LiBH4 (hexagonal, P63mc, 12 atoms per cell, polycrystal, high-temperature phase, above about 116 C, synchrotron X-ray diffraction) by measurement -> volume of the conventional unit cell 110 Å³
Li2CN2 (tetragonal, I4/mmm, 10 atoms per cell) by measurement -> volume of the conventional unit cell 118.1 Å³